TaSi2–GaSb(100) interface; DFT (r2SCAN); specific interface energy γi 1.56 J/m²